Simulation summary

compound & space group & theory & formation energy per atom [eV atom⁻¹] \\
\hline
monoclinic Ag2CaSSe3Si & No. 8 & PET-OMat-S (machine-learned potential) & -0.71 \\
LaHgSi & Cmcm & r2SCAN & -0.65 \\